1. TiSnSb (titanium tin antimonide) (space group Fddd), (111) surface: GGA-PBEsol work function 4.39 eV
2. LaMnNiGe2 (lanthanum manganese nickel germanide) (space group I-4m2), (101) surface, top layer La, then Ni: r²SCAN work function 2.10 eV
3. Zr5Pd9P7 (zirconium palladium phosphide) (space group Amm2), (011) surface, top layer half a plane of P, then Pd: r²SCAN work function 4.99 eV
4. intermetallic Y2RhZn6 (space group P-3m1), (11-20) surface, 8.4 Å thick layer: HSE12s work function 4.06 eV
5. CsCl-type HoCd, (100) surface, top layer Cd, then Ho: r²SCAN work function 4.03 eV
6. intermetallic TiW3 (space group P4/mmm), (001) surface, top layer TiW, then 2 W: r²SCAN work function 3.86 eV
7. Heusler ScPd2In (space group Fm-3m), (110) surface, top layer ScPd2In, then ScPd2In: r²SCAN work function 4.07 eV
8. intermetallic MgLaPd4In2 (space group R-3m), (11-20) surface, 9.1 Å thick layer: GGA-PBEsol work function 4.07 eV
9. SrMgPtGa2 (space group Imm2), (100) surface, 4.4 Å film: HSE03 work function 2.80 eV
10. Sr3GaAlSn2 (space group Imm2), (101) surface, ending in Sr over Sn, Sr, Sn, Sr and Ga: r²SCAN work function 2.58 eV
11. intermetallic MgPtCd (space group P6_3/mmc), (11-24) surface: r²SCAN work function 4.12 eV
12. intermetallic Rh2Al5 (space group P6_3/mmc), (10-10) surface, top layer half a plane of Al, then Al: r²SCAN work function 4.41 eV